First-principles data

[r2SCAN+rVV10] RbNa2GaI4 (P2/m): electron effective mass = 0.56 m_0
[DFT (r2SCAN)] Na4Si2S5 (P-1, no. 2): electron effective mass = 0.76 m_0
[DFT (PBEsol)] PbCdSTe (R3m, no. 160): electron effective mass = 0.35 m_0
[r2SCAN+rVV10] ZrTe6Cl6 (Pbcm): electron effective mass = 1.60 m_0